First-principles data

| Crystal | Space group | Case | Method | Remark | Result |
|---|---|---|---|---|---|
| MoP₂O₈ | #18 | - | r²SCAN and r²SCAN+rVV10 | signs depend on the cell's orientation | 52 component of the linear electro-optic tensor r -1.57 pm/V; 41 component of the linear electro-optic tensor r -1.41 pm/V; 63 component of the linear electro-optic tensor r -0.42 pm/V |
| RbLiCu2(SO4)2(OH)·H2O | Cm | - | DFT (r2SCAN) | - | E_hull 57 meV per atom; cohesion energy 4.09 eV per atom; density 3.31 g cm⁻³ |
| 1T-PtS₂ | - | (101̄0) in-plane biaxial strain of +3% | rVV10 | - | lowest optical phonon frequency at Γ (imaginary shown as negative) 261.4 cm^-1 |
| Na3As-type Rb₃Sb | - | - | HSE06 + spin-orbit coupling | - | S_undoped(600 K) with DOS scattering -393 μV K⁻¹; S_undoped(900 K) with DOS scattering -240 μV K⁻¹ |